Within DFT-PBEsol, Zr3Si5C4Ge4 (Pm) is found to have a volume of the unit cell of 237.8 Å³ and a number of formula units Z of 1.